Calculated properties

MgSeO₃ [Pnma], substitutional fluorine on the oxygen site, 8d site (0.18, 0.08, 0.36) / DD-RSH-CAM / (0/+) charge transition level above the VBM: 3.15 eV / (0/+) charge transition level below the CBM: 3.95 eV / (-/0) charge transition level above the VBM: 4.58 eV / (-/0) charge transition level below the CBM: 2.52 eV
IrP₂ [P2₁/c], substitutional silicon on the phosphorus site, Wyckoff position 4e at (0.34, 0.62, 0.13) / HSE06 / (-/0) charge transition level above the VBM: 0.02 eV / (-/0) charge transition level below the CBM: 1.15 eV
K2Pb(SO4)2 [R-3m], Bi on Pb's site / r2SCAN with HSE06 band edges (remark: further charges may be stable) / (0/+) charge transition level above the VBM: 4.17 eV / (0/+) charge transition level below the CBM: 1.89 eV / (-/0) charge transition level above the VBM: 4.69 eV / (-/0) charge transition level below the CBM: 1.37 eV
ScTeO₃F [Pnna], tellurium-on-scandium antisite defect / HSE06 / (-/+) charge transition level above the VBM: 2.88 eV / (-/+) charge transition level below the CBM: 1.71 eV
GaZnON [Pca2₁], missing gallium atom / HSE06 (remark: further charges may be stable) / (2-/-) charge transition level above the VBM: 2.36 eV
calcite-type MgCO₃, substitutional scandium on the magnesium site / DD-RSH-CAM / (0/+) charge transition level above the VBM: 7.69 eV / (0/+) charge transition level below the CBM: 2.46 eV / (-/0) charge transition level above the VBM: 8.11 eV / (-/0) charge transition level below the CBM: 2.03 eV / (2-/-) charge transition level above the VBM: 8.97 eV / (2-/-) charge transition level below the CBM: 1.18 eV
AgCuZnSiTe4 [I-4], F on Te's site / r2SCAN+rVV10 with HSE06 band edges / (-/+) charge transition level above the VBM: 0.73 eV / (-/+) charge transition level below the CBM: 0.25 eV
marcasite-type RuTe₂, substitutional iodine on the tellurium site / r2SCAN with HSE06 band edges / (0/+) charge transition level above the VBM: 0.68 eV / (0/+) charge transition level below the CBM: 0.39 eV / (-/0) charge transition level above the VBM: 0.97 eV / (-/0) charge transition level below the CBM: 0.11 eV
LaYTe3 [Cmcm], I on Te's site, site 4c at 0 0.91 0.25 / HSE06 / (0/+) charge transition level above the VBM: 0.55 eV / (0/+) charge transition level below the CBM: 0.02 eV
Ag₃NSeO₃ [R3c], substitutional carbon on the nitrogen site / HSE06 / (0/+) charge transition level above the VBM: 0.31 eV / (0/+) charge transition level below the CBM: 1.55 eV / (-/0) charge transition level above the VBM: 1.19 eV / (-/0) charge transition level below the CBM: 0.66 eV
MgSrB₂O₅ [P2₁/c], missing boron atom, Wyckoff position 4e at (0.18, 0.09, 0.43) / HSE06 / (+/2+) charge transition level above the VBM: 0.23 eV / (+/2+) charge transition level below the CBM: 6.40 eV / (0/+) charge transition level above the VBM: 1.82 eV / (0/+) charge transition level below the CBM: 4.80 eV / (-/0) charge transition level above the VBM: 2.68 eV / (-/0) charge transition level below the CBM: 3.95 eV
alpha-quartz SiO₂ [P3₂21], complex formed by a hydrogen interstitial defect and substitutional magnesium on the silicon site / HSE06 (remark: Mg_Si–H_i(-3) is lower with its parts further apart; the host may rearrange around Mg_Si–H_i(-3); Mg_Si–H_i(-3) may not be converged) / (3-/-) charge transition level above the VBM: 7.56 eV / (3-/-) charge transition level below the CBM: 0.22 eV
CaHfS3 [Pnma], interstitial H / DD-RSH-CAM / (-/+) charge transition level above the VBM: 2.22 eV / (-/+) charge transition level below the CBM: 0.35 eV
ordered Ga₀.₂₅Al₀.₇₅Sb [P4̄3m], antimony-on-aluminum antisite defect / r2SCAN+rVV10 with HSE06 band edges / (+/2+) charge transition level above the VBM: 0.48 eV / (+/2+) charge transition level below the CBM: 0.65 eV / (0/+) charge transition level above the VBM: 0.85 eV / (0/+) charge transition level below the CBM: 0.27 eV
SrSc₂Se₄O₁₂ [P1̄], scandium-on-strontium antisite defect / HSE06 / (-/+) charge transition level above the VBM: 3.26 eV / (-/+) charge transition level below the CBM: 2.37 eV
CuBiOSe [P4/nmm], bismuth-on-copper antisite defect / r2SCAN with HSE06 band edges (remark: further charges may be stable) / (+/2+) charge transition level above the VBM: 1.13 eV / (+/2+) charge transition level below the CBM: 0.00 eV / (0/+) charge transition level above the VBM: 1.13 eV / (0/+) charge transition level below the CBM: 0.00 eV
SnSrTeO₆ [P312], substitutional lithium on the strontium site / HSE06 (remark: further charges may be stable) / (0/+) charge transition level above the VBM: 0.65 eV / (0/+) charge transition level below the CBM: 3.95 eV / (-/0) charge transition level above the VBM: 0.93 eV / (-/0) charge transition level below the CBM: 3.66 eV
CuAg₂AsO₄ [P1], substitutional nitrogen on the oxygen site, at (0.09, 0.26, 0.26), Wyckoff 1a / HSE06 / (-/0) charge transition level above the VBM: 0.82 eV / (-/0) charge transition level below the CBM: 0.28 eV
BiSiTe3 [P-31m], I on Te's site / r2SCAN+rVV10 with HSE06 band edges / (-/+) charge transition level above the VBM: 0.96 eV / (-/+) charge transition level below the CBM: 0.21 eV
Cd₃Te₂Se [Cc], substitutional indium on the cadmium site, at (0.0, 0.24, 0.52), Wyckoff 4a / HSE06 / (0/+) charge transition level above the VBM: 1.46 eV / (0/+) charge transition level below the CBM: 0.01 eV
WCa₃O₆ [R3̄], substitutional nickel on the tungsten site, at (0, 0, 0), Wyckoff 3a / r2SCAN with HSE06 band edges / (0/+) charge transition level above the VBM: 0.90 eV / (0/+) charge transition level below the CBM: 3.98 eV / (2-/-) charge transition level above the VBM: 2.18 eV / (2-/-) charge transition level below the CBM: 2.69 eV / (3-/2-) charge transition level above the VBM: 4.25 eV / (3-/2-) charge transition level below the CBM: 0.62 eV
AlCuP₂Se₆ [R3], substitutional bromine on the selenium site, 9b position, fractional coordinates 0.01, 0.35, 0.15 / r2SCAN+rVV10 with HSE06 band edges / (0/+) charge transition level above the VBM: 1.08 eV / (0/+) charge transition level below the CBM: 1.18 eV / (-/0) charge transition level above the VBM: 1.14 eV / (-/0) charge transition level below the CBM: 1.12 eV
InSbSe [Cm], hydrogen interstitial defect / DD-RSH-CAM / (-/+) charge transition level above the VBM: 1.32 eV / (-/+) charge transition level below the CBM: 0.45 eV
Hf₂ON₂ [P1], missing nitrogen atom, at (0.74, 0.49, 0.95), Wyckoff 1a / r2SCAN with HSE06 band edges / (2+/3+) charge transition level above the VBM: 1.48 eV / (2+/3+) charge transition level below the CBM: 1.67 eV / (+/2+) charge transition level above the VBM: 1.94 eV / (+/2+) charge transition level below the CBM: 1.22 eV / (0/+) charge transition level above the VBM: 2.96 eV